Cr4CH3 (Pm-3m, #221) was studied in r2SCAN, where its unit cell volume (Z = 1) equals 61.28 Å³ and its volume per atom equals 7.660 Å³.